DFT results

Formula  Space group  Theory  Total magnetic moment per formula unit [μB]
FeGeOsTc  F-43m  r²SCAN  0.00